DFT results

Compound & Space group & Case & Theory & Remark & Result & lab value \\
\hline
amorphous Si87Zr13 oxynitride with 57% N & - & - & r²SCAN+rVV10 & a learned potential made the glass & mean Born effective charge (BEC) on nitrogen atoms -2.40 e; mean Born effective charge (BEC) on oxygen atoms -2.04 e; mean Born effective charge (BEC) on silicon atoms 3.32 e; mean Born effective charge (BEC) on zirconium atoms 4.48 e & - \\
C6H2F4O2 & P21/c & at 2 GPa & DD-RSH-CAM & - & calculated E$_{g}$^dir 6.527 eV & - \\
tetragonal LuOBr & #129 & - & r²SCAN+rVV10 & - & linear pressure coefficient of E$_{g}$ -90.5 meV/GPa; calculated band gap volume deformation potential 2.69 eV; calculated derivative of the smallest direct gap with respect to ln V 2.69 eV; bulk modulus 29.7 GPa & - \\
Sr3(BO3)2 & Pnnm & - & r2SCAN meta-GGA & - & second-order elastic constant C$_{44}$ 17.6 GPa; second-order elastic constant C$_{55}$ 43.2 GPa; second-order elastic constant C$_{66}$ 43.2 GPa & - \\
orthorhombic Ag$_{2}$PSe$_{4}$ & #63 & - & r2SCAN meta-GGA & - & electronic DOS at the Fermi energy 0.55 per eV per atom & - \\
InSiO3 & P-31m & - & GGA-PBEsol & - & lowest zone-center optical phonon frequency (negative if imaginary) 67.44 cm-1; average ε$_{∞}$ 3.840; static refractive index n(0) averaged over directions 1.960 & - \\
GaN(0001)/YB$_{12}$ interface & - & - & r²SCAN with HSE06 band edges & this method failed its lab check & Schottky barrier to the conduction band 2.58 eV; Schottky barrier to the valence band 0.57 eV & - \\
Ca(111)–KTaO$_{3}$(110) interface & - & - & r²SCAN+rVV10 & this method failed its lab check & work of separation 1.67 J/m2; work of adhesion (capped at twice the metal surface energy) 1.12 J/m2; angle of contact 0 deg & - \\
CuO8W2Y & P2/c, #13 & - & r2SCAN meta-GGA & - & mean on-site interatomic force constant (IFC) for Y 195 N/m; mean on-site interatomic force constant (IFC) for Cu 60 N/m; mean on-site interatomic force constant (IFC) for W 748 N/m; mean on-site interatomic force constant (IFC) for O 246 N/m & - \\
CaRu(BO3)2 & R-3 & 99Ru Mössbauer spectrum & r2SCAN meta-GGA & - & Ru Mössbauer isomer shift with respect to ruthenium metal -0.30 mm/s; quadrupole coupling eQV_zz at the Ru site 1.71 mm/s; electric field gradient V$_{zz}$ at Ru 22.1 ×10²¹ V/m²; η of the EFG at Ru 0.16 & - \\
monoclinic IrPdZn$_{4}$ & #12 & - & r2SCAN meta-GGA & - & absorption cross section per unit volume of a small sphere in water from 400 to 700 nm 21 μm²/μm³; absorption cross section per unit volume of a small sphere in water from 700 to 1350 nm 5.1 μm²/μm³ & - \\
TiMo2C2 & C2/c & - & r2SCAN meta-GGA & - & signed spin polarisation of the current (majority +, minority −) 0.00 %; minimum plasma frequency over all directions 3.34 eV; ω$_{p}$ (maximum over directions) 4.23 eV; ρλ figure of merit 14.2 10⁻¹⁶ Ω m²; resistivity–mean free path product along the most favorable axis 12.1 10⁻¹⁶ Ω m²; highest ρλ among the transport axes 16.2 10⁻¹⁶ Ω m² & - \\
orthorhombic WRuRhIr & #47 & - & r2SCAN meta-GGA & - & number of 5d electrons per iridium atom in filled states 7.8; Ir 5d-band center vs. E$_{F}$ (occupied states) -3.82 eV & - \\
Gd4C2Cl3 & Pnma & - & HSE06 hybrid DFT & - & calculated band gap 0.0 eV & - \\
orthorhombic Gd$_{3}$AlO$_{6}$ & #36 & - & r2SCAN meta-GGA & - & rms displacement of Gd along the a axis at 298 K 0.065 angstrom; rms vibrational amplitude of Gd in the b direction at 298 K 0.067 angstrom; root-mean-square displacement of gadolinium along the c axis at 298 K 0.064 angstrom; rms displacement of Al along the a axis at 298 K 0.071 angstrom; rms vibrational amplitude of Al in the b direction at 298 K 0.065 angstrom; root-mean-square displacement of aluminum along the c axis at 298 K 0.059 angstrom & - \\
rhombohedral Li$_{3}$NpS$_{3}$ & #148 & - & r2SCAN meta-GGA & - & E above hull 34 meV/atom; atomization energy per atom 4.28 eV/atom; ρ$_{calc}$ 4.12 g/cm³; SOC-corrected formation energy -1.686 eV/atom & - \\
lacunar spinel AlV$_{4}$S$_{8}$ & #216 & - & r2SCAN meta-GGA & - & compression modulus 82 GPa & - \\
orthorhombic La$_{2}$PtSn$_{3}$ & #25 & - & r2SCAN meta-GGA & - & number of 5s electrons per tin atom in filled states 1.3; Sn 5s-band center vs. E$_{F}$ (occupied states) -7.93 eV; number of 5p electrons per tin atom in filled states 2.8; Sn 5p-band center vs. E$_{F}$ (occupied states) -2.85 eV & - \\
rhombohedral RbLuPo$_{2}$ & #166 & - & r2SCAN meta-GGA & - & non-SOC r2SCAN band gap 1.47 eV & - \\
rhombohedral Cs$_{3}$La$_{3}$PuTe$_{8}$ & #166 & - & r²SCAN+rVV10 & - & calculated band gap 0.5 eV & - \\
rhombohedral Ca$_{2}$RhAg$_{3}$ & #166 & - & r2SCAN meta-GGA & - & Ca-3d N(E$_{F}$) per eV per Ca atom 0.25; Rh-4d N(E$_{F}$) per eV per Rh atom 0.40; Ag-4d N(E$_{F}$) per eV per Ag atom 0.042 & - \\
Ag4TeSeS4 & Cm & - & r2SCAN meta-GGA & doubtful: the cell and its end members may not have kept one structure & enthalpy of mixing ΔH$_{mix}$ from the I4/m end members Ag$_{4}$TeSe$_{5}$ and Ag$_{4}$TeS$_{5}$ 2.520 meV/atom & - \\
rock-salt PbSe & #225 & using the r2SCAN-rVV10 relaxed structure & r²SCAN+rVV10 with independent particles and G0W0's gap & - & ion-clamped dielectric constant 16.0 & electronic permittivity = 25.2 (298 K) \\
orthorhombic LiCaN & #62 & - & HSE06 hybrid DFT & - & calculated band gap 2.4 eV & - \\
Mg10Si3O14(OH)4 & Pnn2 & - & HSE06 hybrid DFT & - & C$_{33}$ 288 GPa; C$_{44}$ 89.7 GPa; C$_{66}$ 89.2 GPa & - \\
trigonal RbPbMn$_{2}$Cl$_{8}$ & #147 & - & r²SCAN+U+rVV10 shifted to the HSE06 gap & - & calculated E$_{onset}$ − E$_{g}$ 0.15 eV; threshold energy for direct absorption of 10 per micrometer 0.87 eV; 589 nm absorption coefficient due to k-conserving transitions 8.2 per μm; ideal solar cell efficiency η (thickness L = 0.5 μm, direct absorption) 18.2 % & - \\
orthorhombic WNi$_{2}$Ir & #59 & - & r2SCAN meta-GGA & - & interband ε$_{2}$ at 0.5 eV 69; interband ε$_{2}$ at 0.75 eV 50; interband ε$_{2}$ at 1 eV 42; interband ε$_{2}$ at 1.25 eV 37; interband ε$_{2}$ at 1.5 eV 39; interband ε$_{2}$ at 2 eV 41 & - \\
monoclinic PuBr$_{2}$Cl$_{6}$ & #15 & - & HSE06 hybrid DFT & - & calculated minimum vertical gap between the valence and conduction bands 1.57 eV & - \\
rhombohedral SrReCl$_{6}$ & #148 & - & r²SCAN+rVV10 & - & effective mass of electrons 5.10 m₀ & - \\
rhombohedral Zr$_{2}$Ir$_{3}$Ge & #166 & - & r2SCAN meta-GGA & - & electronic DOS at the Fermi energy 0.46 per eV per atom & - \\
monoclinic Au$_{8}$ZnSn$_{2}$ & #12 & - & r2SCAN meta-GGA & - & Fermi-level density of states g(E$_{F}$) in the presence of SOC 0.29 per eV per atom & - \\
cubic Cs$_{2}$KTlCl$_{6}$ & #225 & - & r²SCAN+rVV10 & - & highest nuclear quadrupole resonance frequency of chlorine 11.8 MHz & - \\